* La4W6O23F (space group P-1): HSE unit cell volume (Z = 2) 1034 Å³
* tetragonal WCu4 (space group I4/m): GGA-PBEsol cell volume 122.6 Å³, number of atoms in the cell 10
* triclinic Zn2CdHg2Se2Te3 (space group P1): PET-MAD-S 1.6+D3(BJ) (machine-learned potential) volume of the unit cell (20 atoms) 590.2 Å³
* Pb5O8 (space group C2/m): r²SCAN unit-cell volume 439.4 Å³, number of formula units Z 2
* orthorhombic Ta2W3Mo (space group Amm2): r²SCAN+SOC cell volume 197.4 Å³, number of formula units Z 2
* Li3AlF6 (space group C2/m): r²SCAN cell volume (Z = 2) 190.0 Å³, volume per atom 9.500 Å³
* orthorhombic Y2Ti3O9 (space group Pnma): HSE unit cell volume (56 atoms) 650.7 Å³, volume per atom 11.62 Å³
* monoclinic In4BrClI2 (space group Cm): GGA-PBEsol unit-cell volume 513.1 Å³, number of atoms in the cell 16
* CaZnOS (space group P63mc): HSE cell volume V (Z = 2) 139.6 Å³
* K3Y2USe6 (space group C2/m): r²SCAN+rVV10 unit cell volume (Z = 2) 701.5 Å³, volume per atom 29.23 Å³
* B20 PtAl (space group P213): r²SCANh volume of the conventional unit cell (Z = 4) 115.3 Å³
* cubic YZn2 (space group Fd-3m): r²SCAN unit cell volume (24 atoms) 451.4 Å³